Within self-consistent phonons (a learned potential corrected by r²SCAN, on DFT's structure as the potential relaxed it when warm), Pt$_8$Al intermetallic [I4/mmm] (temperature: 1000) is found to have a SCPH phonon entropy S$_{ph}$(1000 K) from an ML potential with an r²SCAN correction of 618.3 J/(mol K), a minimum T with no imaginary phonon modes (SCPH + r²SCAN-corrected MLIP) of 0.0 K and an anharmonicity measure σ^A at 1000 K without zero-point motion (SCPH, r2SCAN-corrected potential) of 0.37.